With r2SCAN, we obtain for Sc6Ni5Sn (Cmmm) an electronic density of states at the Fermi level N(EF) of 0.69 per eV per atom.